Calculations on CaSrO2 (P4/mmm) with DFT-PBEsol yield a volume of the unit cell (4 atoms) of 61.15 Å³. With DFT (r2SCAN), we obtain for Be2CaLiSi2 (P-3m1) a volume of the unit cell of 92.34 Å³, a number of formula units Z of 1 and a volume per atom of 15.39 Å³. With PET-OMAD-S (machine-learned potential), we obtain for aluminum niobate (AlNbO4) (P-4m2) a volume of the unit cell (6 atoms) of 58.64 Å³. Calculations on hexagonal GeSb4Te7 (P-3m1) with r2SCAN+rVV10 yield a volume of the unit cell (12 atoms) of 379.9 Å³. With DFT (LDA), we obtain for GaAl3N2As2 (Amm2) a volume of the unit cell (16 atoms) of 246.9 Å³. Calculations on WCr7 (P2/m) with PW91 yield a volume of the unit cell of 98.03 Å³ and a number of formula units Z of 1. Calculations on Sc3N (P6_322) with DFT (r2SCAN) yield a volume of the unit cell (8 atoms) of 144.9 Å³. Calculations on Al3Co (R-3m) with PET-OMat-S (machine-learned potential) yield a volume of the unit cell (hexagonal axes) of 172.5 Å³ and a number of formula units Z of 3. With DFT (r2SCAN), we obtain for IrBi18Y5O36 (P-3) a volume of the unit cell of 1020 Å³ and a number of formula units Z of 1. Calculations on gold(II) sulfate (AuSO4) (I-4) with DFT (r2SCAN) yield a volume of the unit cell (Z = 2) of 159.3 Å³. Calculations on CoRhTa (P6_3/mmc) with MS-PBEl yield a volume of the unit cell of 81.55 Å³, a number of formula units Z of 2 and a volume per atom of 13.59 Å³. With DFT-PBEsol, we obtain for Nb3WC3 (R3m) a volume of the unit cell (hexagonal axes) of 249.6 Å³, a number of atoms in the cell of 21 and a volume per atom of 11.89 Å³. With r2SCAN+D3(BJ), we obtain for Ca4AsSe2Cl (I4/mmm) a volume of the unit cell of 408.0 Å³ and a number of atoms in the cell of 16. Calculations on CdCs2Ge3Se8 (P2_12_12_1) with LAK yield a volume of the unit cell of 1887 Å³, a number of formula units Z of 4 and a volume per atom of 33.70 Å³. With DFT (r2SCAN), we obtain for Bi2MgCa2 (Cmc2_1) a volume of the unit cell (20 atoms) of 633.4 Å³. With r2SCAN+rVV10, we obtain for BaAtCl (Pnma) a volume of the unit cell (Z = 4) of 429.2 Å³. With r2SCAN+rVV10, we obtain for Tl2SeHI (P2_1/m) a volume of the unit cell (10 atoms) of 291.5 Å³ and a volume per atom of 29.15 Å³. Calculations on InCo2Pr (Pmma) with DFT-PBEsol yield a volume of the unit cell of 147.0 Å³ and a number of atoms in the cell of 8. Calculations on Mo3WN4 (Cmce) with DFT-PBE (remark: doubtful: the cells may differ in a second way, such as a distortion that only some of them made, so their differences needn't come from the stated change) yield a volume of the unit cell of 323.8 Å³, a number of formula units Z of 4 and a volume per atom of 10.12 Å³. Calculations on CrAgCs2Cl6 (R-3m) with r2SCAN+U yield a volume of the unit cell (hexagonal axes) of 1682 Å³, a number of formula units Z of 6 and a volume per atom of 28.03 Å³. With hybrid DFT (HSE06), we obtain for TaTi2Si3 (Pmmm) a volume of the unit cell of 87.77 Å³ and a number of formula units Z of 1. With WC, we obtain for PtNaPS2O2 (Ima2) a volume of the unit cell of 588.0 Å³ and a number of atoms in the cell of 28. With DFT (r2SCAN), we obtain for Ga12FeMn (Pm) a volume of the unit cell (Z = 1) of 239.4 Å³. Calculations on MgLiKSe2 (I-4m2) with hybrid DFT (HSE06) yield a volume of the unit cell of 252.4 Å³ and a number of atoms in the cell of 10. With PBEsol+D3, we obtain for InAgGeTe4 (I-4) a volume of the unit cell of 445.5 Å³ and a number of formula units Z of 2. Calculations on MoWNbSi6 (Fmm2) with MACE-MPA-0 (machine-learned potential) yield a volume of the unit cell of 495.7 Å³, a number of atoms in the cell of 36 and a volume per atom of 13.77 Å³. Calculations on iridium trisilicide (IrSi3) (P6_3mc) with HSEsol yield a volume of the unit cell of 119.8 Å³ and a number of atoms in the cell of 8. With DFT (r2SCAN), we obtain for Ag4Ba (Fmmm) a volume of the unit cell (Z = 4) of 498.9 Å³. With hybrid DFT (HSE06), we obtain for TiLiSiO4 (Pnma) a volume of the unit cell of 285.9 Å³ and a number of atoms in the cell of 28. Calculations on Ga6PAs2Sb3 (Cm) with DFT (r2SCAN) yield a volume of the unit cell of 604.9 Å³, a number of formula units Z of 2 and a volume per atom of 25.20 Å³. With r2SCAN+U, we obtain for Cr2Mn3Ca2Ba7O20 (C2/m) a volume of the unit cell (Z = 2) of 1009 Å³ and a volume per atom of 14.84 Å³. Calculations on PtCoFe (Imm2) with DFT (r2SCAN) yield a volume of the unit cell of 77.88 Å³ and a number of atoms in the cell of 6.